Computed values

Formula  Symmetry  Theory  Result
orthorhombic GeTe  Cmcm  rVV10  unit-cell volume 256.6 Å³; number of formula units Z 4
B1 GeC  -  DFT (LDA)  unit-cell volume (8 atoms) 80.10 Å³
Pt3Cu4  R3  DFT-PBEsol  unit-cell volume (hexagonal axes) 275.7 Å³; number of atoms in the cell 21
zinc-blende SiGe  F-43m  PW91  unit-cell volume 175.3 Å³; number of atoms in the cell 8; volume per atom 21.91 Å³
tetragonal TaRu3Zn2  P4/mmm  MACE-MPA-0 (machine-learned potential)  unit-cell volume 87.94 Å³; number of atoms in the cell 6
tetragonal TlCuS  P4/nmm  HSE06+D3  unit-cell volume 118.3 Å³; number of atoms in the cell 6; volume per atom 19.71 Å³
WC-type MoP  -  DFT (LDA)  unit-cell volume (2 atoms) 27.94 Å³
monoclinic Li8CuN3  C2/m  DFT (r2SCAN)  unit-cell volume (24 atoms) 257.0 Å³; volume per atom 10.71 Å³
rhombohedral YAg3Se3  R-3  HSEsol  unit-cell volume (hexagonal axes) 963.5 Å³; number of atoms in the cell 42; volume per atom 22.94 Å³
orthorhombic LaAgPt2Al2  Cccm  DFT-PBEsol  unit-cell volume 442.2 Å³; number of atoms in the cell 24
monoclinic Li3Zn2FeO6  C2/m  r2SCAN+U  unit-cell volume 214.8 Å³; number of formula units Z 2
tetragonal NaCo2Se2  I4/mmm  DFT (r2SCAN)  unit-cell volume 190.5 Å³; number of formula units Z 2